LDA gives TaNi2 (I4/mmm) (remark: doubtful: it includes the strain energy of another functional's geometry) a formation energy from the elements of -0.34 eV per atom.
optB86b-vdW predicts that Cu2CdSiS4 (Pmn21) has a formation energy from the elements of -0.55 eV per atom.
r²SCAN predicts that Nb$_{2}$SrF$_{11}$ (Ibam, orthorhombic) has a formation energy from the elements of -3.53 eV per atom.
r²SCAN gives Pt3In5Sn (C2/c) a formation energy from the elements of -0.59 eV per atom.
r²SCAN predicts that BeNbZr$_{2}$B$_{5}$ (Amm2, orthorhombic) has a formation energy from the elements of -0.91 eV per atom.
r²SCAN predicts that V$_{5}$Rb$_{3}$O$_{14}$ (P31m, trigonal) has a formation energy from the elements of -2.55 eV per atom.
PET-OMat-S (machine-learned potential) predicts that Co$_{8}$V$_{3}$Ti (P$\bar{4}$m2, tetragonal) has a formation energy from the elements of -0.10 eV per atom.
GGA-PBEsol gives Mn$_{3}$Zr$_{2}$Si (P6$_{3}$/mmc, hexagonal) a formation energy from the elements of -0.46 eV per atom.